Simulation summary

Q: What does DFT (r2SCAN) give for Cs2H2P2O7 (C2/c)?
A: The formation energy is -2.15 eV/atom.